Compound, Space group, Method, Result
Zr2TiNb3, "P-6m2, no. 187", PET-OMAD-S (machine-learned potential), cell volume (6 atoms) 112.3 Å³
alpha-NaOH, Cmcm, SevenNet-0 (machine-learned potential), cell volume 135.2 Å³; number of formula units Z 4; volume per atom 11.26 Å³
Cd4SeTe3, "Cm, no. 8", PBE, cell volume (16 atoms) 548.1 Å³
elpasolite Cs2NaInBr6, -, HSE06, cell volume (40 atoms) 1427 Å³